DFT results

W₂ZrO₈ in C2/c by r²SCAN -> ΔE_f -2.67 eV/atom